Sn₂Cu₅S₇ (tin copper sulfide) in No. 5, biaxially strained by +2.4% in the (100) plane
functional: r2SCAN
longest center-to-vertex distance in the Cu coordination polyhedron: 2.339 Å
strain perpendicular to the (100) plane: -2.828 %